The H interstitial paired with Al on the Hf site (H_{i}–Al_{Hf}) in baddeleyite-type hafnium oxide was studied in PBE0, where its (+/0) CTL above the VBM equals 0.85 eV and its (0/2−) CTL above the VBM equals 4.82 eV.